DFT results

* AgAuTe in C2/m: HSE06 DOS near E_F (about ±0.2 eV) 0.115 states/eV per atom
* Am4Cm6O19 in Cm: r2SCAN ΔE_f with SOC -3.217 eV/atom, electronic density of states N(E_F) with SO coupling 0.41 per eV per atom
* Y6GeSi2Te3 in C2/m: r2SCAN+rVV10 average Bader volume of Y 16.5 Å3, average Bader volume of Ge 35.6 Å3, average Bader volume of Si 35.5 Å3, average Bader volume of Te 40.6 Å3
* La3Y3InGa2Ge3 in C2, -1.5% (001) biaxial strain: r2SCAN DOS near E_F (about ±0.4 eV) 0.657 states/eV per atom, strain energy E_s 5.529 meV per atom, mean in-plane stress σ_∥ (positive = tensile) -2.343 GPa
* C11H13N5 in C2/c: r2SCAN+rVV10 energy above the hull (EAH) 185 meV per atom, cohesion energy 4.83 eV/atom, volumetric mass density 1.55 g/cc
* Zn2Te3O8 in C2/c, electrons: r2SCAN + spin-orbit coupling thermoelectric power at 600 K and a carrier density of 1e+18 cm⁻³ -736 μV/K, thermoelectric power at 600 K and a carrier density of 1e+19 cm⁻³ -537 μV/K, thermoelectric power at 600 K and a carrier density of 1e+20 cm⁻³ -338 μV/K, thermoelectric power at 600 K and a carrier density of 1e+21 cm⁻³ -138 μV/K
* BaIn2Sn8 in C2/m: r2SCAN formation energy per atom -0.1 eV/atom
* SrDy2Al2O7 in I4/mmm: r2SCAN average Bader charge of Sr 1.60 e, average Bader charge of Dy 2.17 e, average Bader charge of Al 2.59 e, average Bader charge of O -1.59 e
* MgSc3Zn (110) surface in Cmcm, 9.1 Å slab: HSE06 DOS near E_F (about ±0.2 eV) 0.624 states/eV per atom
* Ag2GaSbS4 in Pmn21: r2SCAN effective mass of electrons 0.48 m0
* LiIn2NbO6 in R3: SevenNet-0+D3(BJ) (machine-learned potential) isotropic shear modulus μ (Hill approximation) 37.73 GPa, Young's modulus E in the Hill approximation 98.40 GPa, elastic stiffness constant C11 166.5 GPa, elastic stiffness constant C12 80.32 GPa, elastic stiffness constant C13 44.99 GPa, elastic stiffness constant C33 109.5 GPa
* silver permanganate in P21/c: HSE06 + spin-orbit coupling thermopower S (undoped, best-conducting direction, 900 K) 224 μV/K, intrinsic S at T = 900 K along the principal axis with the smallest σ 478 μV/K
* CaCr4(PO4)4 in P1: r2SCAN+U volume 12 Å^3/atom
* Ru7Co in Fm-3m, -1.6% biaxial strain in the (001) plane: PBEsol DOS near E_F (about ±0.2 eV) 1.027 states/eV per atom, strain energy E_s 11.97 meV per atom, mean in-plane stress σ_∥ (positive = tensile) -9.433 GPa
* Sc2InTe5 in C2/m, nonmagnetic calculation: r2SCAN+rVV10 volume 31 Å^3/atom
* Ti2IrN in R-3m: PET-OMat-S (machine-learned potential) elastic stiffness constant C44 92.07 GPa, Poisson's ratio (Hill) 0.278, speed of sound (longitudinal, polycrystalline) 6.245 km/s, shear sound speed (polycrystalline) 3.462 km/s, elastic-constant Debye temperature T_D 494.9 K
* beta1-Cu3Al in Fm-3m, dilute Pd solute: r2SCAN (remark: it replaces Cu; with a chemical potential of -0.06 eV for the replaced atom) ΔH_sol (elemental solute reference) -0.92 eV
* Li3PdF6 in R-3: r2SCAN hole eff. mass (c direction) 46 m0
* SrRuCoAs2 in I-4m2: r2SCAN phonon-induced electrical resistivity parallel to the basal plane at 300 K 32.02 μΩ cm, 300 K lattice-scattering resistivity along c 80.97 μΩ cm, e-ph coupling constant 0.329, electron MFP at 300 K 5.769 nm
* BaPdGeSi2 in I4mm: r2SCAN Ge 4p orbital occupancy per atom 3.0, centre of gravity of the occupied Ge 4p states with respect to the Fermi energy -3.29 eV, Si 3p orbital occupancy per atom 2.8, centre of gravity of the occupied Si 3p states with respect to the Fermi energy -3.33 eV
* silver tetraiodozincate in Pmn21: r2SCAN+rVV10 formation energy per atom -0.4 eV/atom
* AgIn6Sn in P-1: r2SCAN electronic density of states N(E_F) with SO coupling 0.41 per eV per atom
* calcium metagermanate wollastonite: r2SCAN root-mean-square displacement of calcium atoms along a at 298 K 0.084 angstrom, root-mean-square displacement of calcium atoms along b at 298 K 0.084 angstrom, square root of the c-axis mean-square displacement (MSD) of Ca at 298 K 0.087 angstrom, root-mean-square displacement of germanium atoms along a at 298 K 0.075 angstrom, root-mean-square displacement of germanium atoms along b at 298 K 0.072 angstrom, square root of the c-axis mean-square displacement (MSD) of Ge at 298 K 0.075 angstrom
* PdNi2 in P-3m1, (10-10) surface, 6.7 Å film: HSE06 DOS near E_F (about ±0.2 eV) 0.272 states/eV per atom, DOS spin polarization near E_F -19.30 %, largest local spin magnetic moment μ_spin 1.366 Bohr magnetons
* InGaBr4 in P2/c: r2SCAN and r2SCAN+rVV10 high-frequency dielectric constant ε_∞ 3.80, index of refraction (n) 1.95, optical birefringence 0.025, below-gap reflectance 0.103, electronic polarizability volume 22.9 Å³ per formula unit, highest polar longitudinal optical phonon frequency 290 cm^-1
* CsAgDyCl5 in C2/c: r2SCAN+rVV10 volume 31 Å^3/atom
* Rb3HCl2 in P-3m1: PBEsol (remark: without LO-TO splitting) highest optical phonon frequency at Γ 585 cm^-1
* KCeCuTe4 in P4/nmm: r2SCAN+rVV10 Ce magnetic moment 0.99 Bohr magnetons
* Ga4Sb3As (100) surface in P-43m, terminated by half a plane of SbAs, with 2 Ga beneath, from the bulk band edges: r2SCAN+rVV10 conduction band minimum below the vacuum level 4.7 eV
* Mn3VSe8 in R-3m: r2SCAN + spin-orbit coupling anisotropy constant K -1.07 MJ/m³, magnetocrystalline anisotropy energy -0.43 meV per magnetic atom, spin magnetisation 0.46 T
* TlMnCrI6 in P312: r2SCAN+U+rVV10 energy above the hull (EAH) 55 meV per atom, volumetric mass density 5.22 g/cc, ΔE_f with SOC -0.614 eV/atom
* TaWMo2Se8 in Imm2: PET-MAD-S 1.6 (machine-learned potential) (remark: doubtful: it includes the strain energy of another functional's geometry) formation energy per atom -0.8 eV/atom